Calculated properties

* orthorhombic As1 Mg2 N3 [Cmc21]: r2SCAN rigidity modulus 77.3 GPa, modulus of elasticity 196 GPa, ν 0.27, crystallographic density Dx 3.83 g/cc, bulk modulus (K) 140 GPa, elastic anisotropy (universal index) 0.20
* orthorhombic Bi1 Sb2 Y3 [Immm]: r2SCAN+rVV10 rigidity modulus 39.6 GPa, modulus of elasticity 98.5 GPa, ν 0.24, crystallographic density Dx 6.62 g/cc, bulk modulus (K) 63.9 GPa, elastic anisotropy (universal index) 1.1